Computed values

Crystal  Space group  System  Theory  Remark  Result
LaNiAg₂  Cmcm  -  r2SCAN meta-GGA  -  formation energy -0.21 eV/atom
P₂TeO₆F₂  P-3  -  r2SCAN+rVV10 shifted to the HSE06 gap  -  refractive index at long wavelengths 1.77; electronic permittivity 3.12; refractive index at 589 nm 1.81; birefringence at long wavelengths 0.060; birefringence at 589 nm 0.067; Abbe number 27
hauerite (MnS₂)  Pa-3  -  AM05  -  magnetic moment 0.33 μB/atom
C6H10N8O12Sr  C2/c  -  r2SCAN+rVV10  -  mean Bader basin volume (Sr) 17.1 Å³; mean Bader basin volume (C) 7.6 Å³; mean Bader basin volume (O) 15.7 Å³; mean Bader basin volume (N) 10.1 Å³; mean Bader basin volume (H) 2.7 Å³
ordered PbCdS₀.₅Se₁.₅  Cm  at 4.5 GPa  WC  doubtful  electron effective mass 0.19 m_e
Sr₂LaSb₂  P-3m1  -  r2SCAN+rVV10  -  volume 37.4 Å³/atom
Sr3Te2S  P-3m1  electrons  HSE06+SOC  -  Seebeck coefficient at 600 K (doping 1e+18 per cm³) -574 μV/K; Seebeck coefficient at 600 K (doping 1e+19 per cm³) -377 μV/K; Seebeck coefficient at 600 K (doping 1e+20 per cm³) -189 μV/K; Seebeck coefficient at 600 K (doping 1e+21 per cm³) -56 μV/K
MoFe6Al5  Immm  -  r2SCAN meta-GGA  -  electrons per atom (filled shells, Mo 4d) 5.4; band centre from the Fermi level (filled shells, Mo 4d) -2.92 eV; electrons per atom (filled shells, Fe 3d) 6.9; band centre from the Fermi level (filled shells, Fe 3d) -2.41 eV; electrons per atom (filled shells, Al 3p) 2.4; band centre from the Fermi level (filled shells, Al 3p) -3.97 eV
SrTeO3  P21/c  -  HSE06 hybrid DFT  -  computed least direct gap 5.11 eV; computed band gap with spin-orbit coupling 4.97 eV; computed least direct gap with spin-orbit coupling 5.09 eV
Ca₂TaWO₆  P2₁/c  -  r2SCAN+U  -  bulk modulus 177 GPa
TiMoIr₆  P4/mmm  -  r2SCAN meta-GGA  -  resistivity times mean free path along worst axis 13.3 ×10⁻¹⁶ Ω m²
Rb₂SnTe₅  I4/mcm  -  r2SCAN+rVV10  -  distance to the next valence band 0.04 eV
CoPt₇  Fm-3m  -  DFT (PBEsol)  -  bulk modulus 278 GPa
BiRhS  P2₁3  p-type carriers  HSE06+SOC  -  Seebeck coefficient at 600 K (doping 1e+18 per cm³) 601 μV/K; Seebeck coefficient at 600 K (doping 1e+19 per cm³) 420 μV/K; Seebeck coefficient at 600 K (doping 1e+20 per cm³) 230 μV/K; Seebeck coefficient at 600 K (doping 1e+21 per cm³) 83 μV/K
Cs₂CaSnCl₆  P4  -  r2SCAN+rVV10  -  density 3.28 g/cm³; energy above competing phases 23 meV/atom; cohesive energy 3.70 eV/atom
Bi₃InSn₂Se₈  C2/m  Sn-on-Bi antisite (SnBi), site 2a at 0 0 0  HSE06 hybrid DFT  further charges may be stable  transition level above valence band (+1/-1) 0.28 eV; transition level below conduction band (+1/-1) 0.37 eV
Nb₁₄MoGa  P4/mmm  -  r2SCAN meta-GGA  -  reflectance (450 nm) 56 %; reflectance (550 nm) 59 %; reflectance (633 nm) 66 %; reflectance (650 nm) 67 %
ordered Sn₀.₉Si₀.₁  I-4  -  r2SCAN+SOC  -  density of states within about 0.4 eV of the Fermi level 0.043 states/eV per atom
CuGa₂AsTe₂  I-4m2  -  r2SCAN meta-GGA  -  density 5.73 g/cm³; energy above competing phases 17 meV/atom; cohesive energy 3.19 eV/atom
CaIr3Si2  P6/mmm  -  r2SCAN meta-GGA  -  resistivity times mean free path along worst axis 28.5 ×10⁻¹⁶ Ω m²
Ni3S2  R32  -  DFT-LDA  -  longitudinal speed of sound 6.31 km/s; transverse speed of sound 3.26 km/s; Debye temperature 468 K
CsTl₂H₃F₆  C2/m  -  optPBE-vdW  doubtful: it includes the strain energy of another functional's geometry  energy of mixing from CsHF2 and TlHF2 in the R-3m structure -1.186 meV/atom
orthorhombic CrVO₄  -  -  r2SCAN+U  -  electron mass (along c) 2.2 m_e; electron mass (along b) 2.8 m_e; electron mass (along a) 4.1 m_e
ErMgSn  I4/mmm  -  r2SCAN meta-GGA  -  electrons outside the atoms per formula unit 0.06